Computed values

r2SCAN+rVV10 with HSE06 band edges predicts that a zirconium-for-terbium substitution in Tb2SiCl2 (space group P-3m1, trigonal) (remark: 4f levels left out) has a trap level Et − Ev (0/1+) of 0.18 eV and a trap depth Ec − Et (0/1+) of 0.01 eV.

HSE06 hybrid DFT gives a promethium-for-zinc substitution in LiNbO3-type zinc metastannate (space group R3c, rhombohedral) (remark: 4f levels left out) a trap level Et − Ev (0/1+) of 3.13 eV and a trap depth Ec − Et (0/1+) of 0.01 eV.